Calculated properties

alpha-Hf2O(PO4)2 (C2/m), electrons | r2SCAN + SOC | Seebeck coefficient at 900 K (doping 1e+18 per cm³): -738 μV/K | Seebeck coefficient at 900 K (doping 1e+19 per cm³): -540 μV/K | Seebeck coefficient at 900 K (doping 1e+20 per cm³): -342 μV/K | Seebeck coefficient at 900 K (doping 1e+21 per cm³): -148 μV/K
AuSeO3 (P-1), holes | r2SCAN + SOC (remark: The undoped crystal's own electrons and holes change the coefficient by 10 μV/K or more up to 10¹⁸ per cm³ at 900 K, and the second set's often at heavier doping and lower temperature too. Those values hang on the gap, and on giving electrons and holes the same relaxation time. r2SCAN usually makes a gap too narrow. HSE06 gives these bands a gap of 2.17 eV) | Seebeck coefficient at 900 K (doping 1e+18 per cm³): 442 μV/K | Seebeck coefficient at 900 K (doping 1e+19 per cm³): 588 μV/K | Seebeck coefficient at 900 K (doping 1e+20 per cm³): 396 μV/K | Seebeck coefficient at 900 K (doping 1e+21 per cm³): 195 μV/K
CuGaTe2 (P3m1), electrons as charge carriers | r2SCAN + SOC (remark: The undoped crystal's own electrons and holes change the coefficient by 10 μV/K or more up to 10²⁰ per cm³ at 300 K, up to 10²¹ at 600 K and up to 10²¹ at 900 K, and the second set's often at heavier doping and lower temperature too. Those values hang on the overlap, and on giving electrons and holes the same relaxation time. r2SCAN can close a real gap) | Seebeck coefficient at 900 K (doping 1e+18 per cm³): -80 μV/K | Seebeck coefficient at 900 K (doping 1e+19 per cm³): -81 μV/K | Seebeck coefficient at 900 K (doping 1e+20 per cm³): -89 μV/K | Seebeck coefficient at 900 K (doping 1e+21 per cm³): -105 μV/K
Ba2Mg3H10 (C2/m), electrons | HSE06 + SOC | Seebeck coefficient at 900 K (doping 1e+18 per cm³): -621 μV/K | Seebeck coefficient at 900 K (doping 1e+19 per cm³): -424 μV/K | Seebeck coefficient at 900 K (doping 1e+20 per cm³): -233 μV/K | Seebeck coefficient at 900 K (doping 1e+21 per cm³): -83 μV/K
monoclinic CsHSO4, p-type transport | HSE06 + SOC (remark: The holes are so heavy that they may hop rather than move in bands, which the calculation assumes) | Seebeck coefficient at 900 K (doping 1e+18 per cm³): 854 μV/K | Seebeck coefficient at 900 K (doping 1e+19 per cm³): 656 μV/K | Seebeck coefficient at 900 K (doping 1e+20 per cm³): 457 μV/K | Seebeck coefficient at 900 K (doping 1e+21 per cm³): 256 μV/K
RbInTe2 (I4/mcm), electrons as charge carriers | HSE06 + SOC | Seebeck coefficient at 900 K (doping 1e+18 per cm³): -568 μV/K | Seebeck coefficient at 900 K (doping 1e+19 per cm³): -374 μV/K | Seebeck coefficient at 900 K (doping 1e+20 per cm³): -208 μV/K | Seebeck coefficient at 900 K (doping 1e+21 per cm³): -87 μV/K
wurtzite BeS, p-type transport | HSE06 + SOC | Seebeck coefficient at 900 K (doping 1e+18 per cm³): 694 μV/K | Seebeck coefficient at 900 K (doping 1e+19 per cm³): 496 μV/K | Seebeck coefficient at 900 K (doping 1e+20 per cm³): 302 μV/K | Seebeck coefficient at 900 K (doping 1e+21 per cm³): 136 μV/K
Hf3GeO8 (P-43m), electrons as charge carriers | HSE06 + SOC | Seebeck coefficient at 900 K (doping 1e+18 per cm³): -754 μV/K | Seebeck coefficient at 900 K (doping 1e+19 per cm³): -556 μV/K | Seebeck coefficient at 900 K (doping 1e+20 per cm³): -359 μV/K | Seebeck coefficient at 900 K (doping 1e+21 per cm³): -172 μV/K
CdS (R3m), p-type transport | HSE06 + SOC | Seebeck coefficient at 900 K (doping 1e+18 per cm³): 729 μV/K | Seebeck coefficient at 900 K (doping 1e+19 per cm³): 531 μV/K | Seebeck coefficient at 900 K (doping 1e+21 per cm³): 153 μV/K
SrBiO2(NO3) (Cm), electrons as charge carriers | HSE06 + SOC | Seebeck coefficient at 900 K (doping 1e+18 per cm³): -738 μV/K | Seebeck coefficient at 900 K (doping 1e+19 per cm³): -540 μV/K | Seebeck coefficient at 900 K (doping 1e+20 per cm³): -342 μV/K | Seebeck coefficient at 900 K (doping 1e+21 per cm³): -151 μV/K
NiRhAs (P4/nmm), electrons as charge carriers | r2SCAN + SOC (remark: The undoped crystal's own electrons and holes change the coefficient by 10 μV/K or more up to 10²¹ per cm³ at 300 K, up to 10²¹ at 600 K and up to 10²¹ at 900 K, and the second set's often at heavier doping and lower temperature too. Those values hang on the overlap, and on giving electrons and holes the same relaxation time. r2SCAN can close a real gap. HSE06 gives these bands no gap) | Seebeck coefficient at 900 K (doping 1e+18 per cm³): -15 μV/K | Seebeck coefficient at 900 K (doping 1e+19 per cm³): -15 μV/K | Seebeck coefficient at 900 K (doping 1e+20 per cm³): -15 μV/K | Seebeck coefficient at 900 K (doping 1e+21 per cm³): -14 μV/K
NaGeTaO5 (C2/c), electrons | HSE06 + SOC | Seebeck coefficient at 900 K (doping 1e+18 per cm³): -633 μV/K | Seebeck coefficient at 900 K (doping 1e+19 per cm³): -436 μV/K | Seebeck coefficient at 900 K (doping 1e+20 per cm³): -249 μV/K | Seebeck coefficient at 900 K (doping 1e+21 per cm³): -112 μV/K